DFT results

Rb4Au3Cl (Im-3m) by r²SCAN → total spin moment 0.00 μB per formula unit
hexagonal Co3Cu5 (P-6m2, #187) by PBEsol (remark: another spin order may be lower) → total spin moment 4.93 μB per formula unit
hexagonal manganese monoxide (P63/mmc, #194) by r²SCAN → total spin moment 0.00 μB per formula unit
orthorhombic CoNa2Te2 (Ibam, #72) by r2SCAN+rVV10 → total spin moment 0.00 μB per formula unit
Rh2NiGe (Fm-3m) by PBEsol (remark: other calculations of this phase find no net moment) → total spin moment 0.97 μB per formula unit
monoclinic Fe4Mn3 (C2/m, #12) by TM (remark: another spin order may be lower) → total spin moment 11.18 μB per formula unit
tetragonal La2Te (I4/mmm, #139) by PBEsol → total spin moment 0.00 μB per formula unit
HgNiO2 (P63/mmc) by r2SCAN+U → total spin moment 0.00 μB per formula unit
orthorhombic FeGe3Mn2 (Cmmm, #65) by HSE12 → total spin moment 9.09 μB per formula unit
TlPbSe2 (Cmcm) by r2SCAN+rVV10 → total spin moment 0.00 μB per formula unit
cubic PtV7 (Pm-3, #200) by r²SCAN → total spin moment 0.00 μB per formula unit
Pd5Te3 (C2) by r2SCAN+rVV10 → total spin moment 0.00 μB per formula unit
rhombohedral BaCoIr2 (R3m, #160) by r²SCAN (remark: another spin order may be lower) → total spin moment 2.52 μB per formula unit
tetrahedrite Cu12S13Sb4 by LAK → total spin moment 2.00 μB per formula unit
Ni3Pd (Pmm2) by PBE → total spin moment 2.28 μB per formula unit
triclinic Ga15O40PbRhSn7 (P1, #1) by r2SCANh → total spin moment 0.00 μB per formula unit